formula  space group  system  theory  calculated band gap [eV]
monoclinic RbGeCl2F  P21/m  -  HSE06  5.29
monoclinic ordered W0.4Mo0.6(100) surface  C2/m  6.5 Å thick layer  PBE  0.00
orthorhombic Cd2SnO4  -  -  r2SCAN+rVV10  1.13
LuMn2B2  I4/mmm  no spin  r2SCAN  0.00